Calculated properties

Compound	Space group	Method	Result
γ-tellurium dioxide	-	r2SCAN	elastic compliance S11 at 0 K 17.7 1/TPa; elastic compliance S22 at 0 K 24.6 1/TPa; elastic compliance S33 at 0 K 26.7 1/TPa; elastic compliance S12 at 0 K -0.87 1/TPa; elastic compliance S13 at 0 K -2.35 1/TPa; elastic compliance S23 at 0 K -12.2 1/TPa
PtScSi	Pnma, orthorhombic	r2SCAN	elastic compliance S11 at 0 K 5.41 1/TPa; elastic compliance S22 at 0 K 5.74 1/TPa; elastic compliance S33 at 0 K 6.06 1/TPa; elastic compliance S12 at 0 K -0.81 1/TPa; elastic compliance S13 at 0 K -1.45 1/TPa; elastic compliance S23 at 0 K -3.12 1/TPa
Zr5Te4	I4/m	r2SCAN	combined compliance S11 + S12 (0 K) 7.86 1/TPa; elastic compliance S13 at 0 K -3.10 1/TPa; elastic compliance S33 at 0 K 10.7 1/TPa
MgZn3Se4	I-42m	r2SCAN	combined compliance S11 + S12 (0 K) 14.4 1/TPa; elastic compliance S13 at 0 K -8.80 1/TPa; elastic compliance S33 at 0 K 23.2 1/TPa
C40 TaSi2	P6422	r2SCAN	combined compliance S11 + S12 (0 K) 2.41 1/TPa; elastic compliance S13 at 0 K -0.47 1/TPa; elastic compliance S33 at 0 K 2.27 1/TPa